Calculated properties

RhCuAl4 (space group R-3m) was studied in DFT-PBEsol, where its conventional cell volume (hexagonal axes, Z = 3) equals 289.8 Å³.

LiCoNiGe (space group F-43m) was studied in HISS, where its conventional cell volume (16 atoms) equals 168.2 Å³.

Within PBE+D3(BJ), WMoS2Te2 (space group P-6m2, no. 187) is found to have a conventional cell volume of 122.1 Å³ and a number of formula units Z of 1.

Within PET-OMAD-S (machine-learned potential), Li2RhIn (space group F-43m) is found to have a conventional cell volume (16 atoms) of 241.3 Å³.